Computed values

compound, space group, method, m_orb(Co) for M ∥ b [μ_B], local orbital moment on Co for spin quantisation along the c axis [μ_B]
orthorhombic CoPd₆Zn₅, Immm, r2SCAN+SOC, 0.107, 0.094